First-principles data

Pb6Cd2SeTe7 [Pm], neutral Cd antisite on the Pb site (site 6 of 6), 32-atom supercell; r2SCAN; mean outward relaxation of the nearest neighbours around the defect -0.131 Å; maximum change in position of a host atom 0.204 Å
bertrandite Be4Si2O7(OH)2; r2SCAN; 11 component of the elastic stiffness tensor in Voigt notation 226 GPa; 12 component of the elastic stiffness tensor in Voigt notation 7.1 GPa; 13 component of the elastic stiffness tensor in Voigt notation 24.7 GPa; 22 component of the elastic stiffness tensor in Voigt notation 142 GPa; 23 component of the elastic stiffness tensor in Voigt notation 13.0 GPa; 33 component of the elastic stiffness tensor in Voigt notation 240 GPa
HfNiP [P-6m2]; PET-OMAD-S (machine-learned potential); lowest zone-center optical phonon frequency (negative if imaginary) 123.3 1/cm
ZnO, Sn atom occupying a Zn lattice site adjacent to an Al atom occupying a Zn lattice site; HSE06; binding energy Eb (positive = bound) for Al_{Zn}⁺¹ + Sn_{Zn}⁺² ⇌ (Al_{Zn}-Sn_{Zn})⁺³ -0.78 eV; binding energy Eb (positive = bound) for Al_{Zn}⁺¹ + Sn_{Zn}⁺¹ + e⁻ ⇌ (Al_{Zn}-Sn_{Zn})⁺¹ 0.05 eV
LaZnPO [P4/nmm], P vacancy, in the growth that favours it most; r2SCAN with HSE06 band edges (remark: further charges may be stable); defect formation energy at mid-gap 0.65 eV
AgInGeSe4 [I-4], evaluated at temperature T = 600 K; r2SCAN+rVV10; phonon thermal conductivity along the a axis 0.72 W/m·K; lattice thermal conductivity along [010] 0.72 W/m·K; LTC along the c-axis 0.89 W/m·K
ordered Hg0.5Zn0.5Te [Pna21], evaluated at temperature T = 300 K; r2SCAN+rVV10; 50% thermal conductivity accumulation frequency at 100 nm grain size 35 1/cm; 90% thermal conductivity accumulation frequency at 100 nm grain size 82 1/cm
KZn4As2P [P4/mmm]; r2SCAN; K 3p PDOS per atom integrated over occupied states 6.0; DOS-weighted average of E − E_VBM over occupied K 3p states -14.74 eV; Zn 3d PDOS per atom integrated over occupied states 10; DOS-weighted average of E − E_VBM over occupied Zn 3d states -7.49 eV; As 4s PDOS per atom integrated over occupied states 1.8; DOS-weighted average of E − E_VBM over occupied As 4s states -10.59 eV